Simulation summary

Task: estimate the PBE result for chalcopyrite silver gallium selenide.
Answer: unit-cell volume 415.5 Å³ and number of atoms in the cell 16

Task: estimate the PBEsol result for MgAg2I4 [I-42m].
Answer: unit-cell volume (14 atoms) 500.9 Å³

Q: What does r2SCAN give for KEuF4 [Pnma]?
A: The unit-cell volume is 348.2 Å³, the number of atoms in the cell is 24 and the volume per atom is 14.51 Å³.

Task: estimate the r2SCAN result for LaNiCuGa [R3m].
Answer: unit-cell volume (hexagonal axes, 12 atoms) 227.0 Å³